{"compound": "Ni2Np7O16", "space_group": "I41/amd", "method": "r2SCAN+U", "net moment [μB/formula unit]": 21.0}
{"compound": "AuCuO₂", "space_group": "P6₃/mmc", "method": "optPBE-vdW", "total magnetic moment [μB/formula unit]": 1.05}
{"compound": "ZrSc₃", "space_group": "Pmmn", "method": "r²SCAN", "magnetic moment [μB/formula unit]": 1.05}
{"compound": "L10 PtFe", "method": "PW91", "net moment [μB/formula unit]": 3.15}
{"compound": "Fe5Pt4Pd", "space_group": "Pmmm", "method": "PBEsol+SOC", "remark": "another spin order may be lower", "total spin moment per formula unit [μB]": 15.92}
{"compound": "GaPtSi", "space_group": "F4̄3m", "method": "r²SCAN", "net magnetic moment per formula unit [μB]": 0.00}
{"compound": "V₂CN", "space_group": "P4/mmm", "method": "r²SCAN", "net moment per formula unit [μB]": 0.00}
{"compound": "TiCrO₄", "space_group": "I4₁md", "method": "r2SCAN+U", "magnetic moment [μB per formula unit]": 2.00}
{"compound": "CoPd2Ni", "space_group": "Pmm2", "method": "PBEsol", "remark": "another spin order may be lower", "magnetic moment per formula unit [μB]": 3.20}
{"compound": "PtBaP", "space_group": "P2₁3", "method": "r²SCAN", "magnetic moment [μB per formula unit]": 0.00}
{"compound": "CaCsBr₂Cl", "space_group": "Pnma", "method": "PBE", "net magnetic moment [μB per formula unit]": 0.00}
{"compound": "SrCaVO4", "space_group": "I4mm", "method": "PBEsol", "remark": "other calculations of this phase find no net moment", "net magnetic moment [μB per formula unit]": 0.82}